DFT results

monoclinic Co1 F5 Li3 [P2₁, no. 4] by harmonic phonons (r²SCAN+U, with PBEsol+U's Born charges) => high-to-low edge ratio of the lowest vibrational band gap in r2SCAN with a Hubbard U correction (1 if no gap exists) 1, r2SCAN+U ZPE 55.9 meV atom⁻¹, phonon entropy at 298 K calculated with r²SCAN+U 184.5 J/(mol K), phonon heat capacity at 298 K in the harmonic approximation (r2SCAN+U) 186.3 J/(mol K)
monoclinic Ce1 F6 Mg1 [P2₁/c, no. 14] by r²SCAN+U, harmonic => high-to-low edge ratio of the lowest vibrational band gap in r2SCAN with a Hubbard U correction (1 if no gap exists) 1.41, r2SCAN+U ZPE 47.1 meV atom⁻¹, phonon entropy at 298 K calculated with r²SCAN+U 220.8 J/(mol K)
trigonal Co2 Cu1 F3 Li6 O6 [P3̄1m, no. 162] by harmonic phonons (r²SCAN+U, with PBEsol+U's Born charges) => high-to-low edge ratio of the lowest vibrational band gap in r2SCAN with a Hubbard U correction (1 if no gap exists) 1, r2SCAN+U ZPE 71.4 meV atom⁻¹, phonon entropy at 298 K calculated with r²SCAN+U 268 J/(mol K), phonon heat capacity at 298 K in the harmonic approximation (r2SCAN+U) 337 J/(mol K)
β-Li₂TiO₃ by r²SCAN+U, harmonic => high-to-low edge ratio of the lowest vibrational band gap in r2SCAN with a Hubbard U correction (1 if no gap exists) 1, r2SCAN+U ZPE 72.0 meV atom⁻¹, phonon entropy at 298 K calculated with r²SCAN+U 92.4 J/(mol K); vs lab value: standard entropy 21.93 cal/(mol K) (298 K)
rhombohedral Mn1 Ni1 O2 [R3̄m, no. 166] by harmonic phonons (r²SCAN+U, with PBE+U's Born charges) => high-to-low edge ratio of the lowest vibrational band gap in r2SCAN with a Hubbard U correction (1 if no gap exists) 1, r2SCAN+U ZPE 55.3 meV atom⁻¹, phonon entropy at 298 K calculated with r²SCAN+U 82.0 J/(mol K), phonon heat capacity at 298 K in the harmonic approximation (r2SCAN+U) 82.8 J/(mol K)
Rb2CaVF6 [Fm-3m] by harmonic phonons (r²SCAN+U, with PBE+U's Born charges) => high-to-low edge ratio of the lowest vibrational band gap in r2SCAN with a Hubbard U correction (1 if no gap exists) 1.14, r2SCAN+U ZPE 39.3 meV atom⁻¹, phonon entropy at 298 K calculated with r²SCAN+U 311 J/(mol K), phonon heat capacity at 298 K in the harmonic approximation (r2SCAN+U) 223 J/(mol K), octahedral tilt mode frequency (r2SCAN+U, negative if imaginary) 56 cm⁻¹
monoclinic Fe1 O1 [C2/c, no. 15] by harmonic phonons (r²SCAN+U, with PBEsol+U's Born charges) => high-to-low edge ratio of the lowest vibrational band gap in r2SCAN with a Hubbard U correction (1 if no gap exists) 1, r2SCAN+U ZPE 53.3 meV atom⁻¹, phonon entropy at 298 K calculated with r²SCAN+U 43.6 J/(mol K), phonon heat capacity at 298 K in the harmonic approximation (r2SCAN+U) 41.8 J/(mol K); vs lab value: Fe1 O1 (Fm-3m): standard entropy 60.6 J/(mol K) (298.15 K), heat capacity 51.1 J/(mol K) (298 K)
tetragonal Co1 Ni4 O5 [I4/m, no. 87] by harmonic phonons (r²SCAN+U, with PBEsol+U's Born charges) => high-to-low edge ratio of the lowest vibrational band gap in r2SCAN with a Hubbard U correction (1 if no gap exists) 1, r2SCAN+U ZPE 59.4 meV atom⁻¹, phonon entropy at 298 K calculated with r²SCAN+U 189 J/(mol K), phonon heat capacity at 298 K in the harmonic approximation (r2SCAN+U) 202 J/(mol K)
orthorhombic Cr1 F4 Li1 [Cmmm, no. 65] by harmonic phonons (r²SCAN+U, with PBEsol+U's Born charges) => high-to-low edge ratio of the lowest vibrational band gap in r2SCAN with a Hubbard U correction (1 if no gap exists) 1, r2SCAN+U ZPE 61.5 meV atom⁻¹, phonon entropy at 298 K calculated with r²SCAN+U 116.4 J/(mol K), phonon heat capacity at 298 K in the harmonic approximation (r2SCAN+U) 118.8 J/(mol K)
monoclinic Co1 Li2 Ni1 O4 [P2/c, no. 13] by harmonic phonons (r²SCAN+U, with PBEsol+U's Born charges) => high-to-low edge ratio of the lowest vibrational band gap in r2SCAN with a Hubbard U correction (1 if no gap exists) 1, r2SCAN+U ZPE 75.5 meV atom⁻¹, phonon entropy at 298 K calculated with r²SCAN+U 111.2 J/(mol K), phonon heat capacity at 298 K in the harmonic approximation (r2SCAN+U) 144.8 J/(mol K)
tetragonal Mn1 Ni3 O4 [I4/mmm, no. 139] by harmonic phonons (r²SCAN+U, with PBE+U's Born charges) => high-to-low edge ratio of the lowest vibrational band gap in r2SCAN with a Hubbard U correction (1 if no gap exists) 1, r2SCAN+U ZPE 57.2 meV atom⁻¹, phonon entropy at 298 K calculated with r²SCAN+U 158.4 J/(mol K), phonon heat capacity at 298 K in the harmonic approximation (r2SCAN+U) 164.0 J/(mol K)
orthorhombic Ba1 Co2 O3 [Imm2, no. 44] by harmonic phonons (r²SCAN+U, with PBE+U's Born charges) => high-to-low edge ratio of the lowest vibrational band gap in r2SCAN with a Hubbard U correction (1 if no gap exists) 1, r2SCAN+U ZPE 49.2 meV atom⁻¹, phonon entropy at 298 K calculated with r²SCAN+U 150.0 J/(mol K), phonon heat capacity at 298 K in the harmonic approximation (r2SCAN+U) 127.8 J/(mol K)